r2SCAN+rVV10 with HSE06 band edges gives TeSe (space group P1) (remark: only lower bounds) a n type limit below conduction band of 0.13 eV.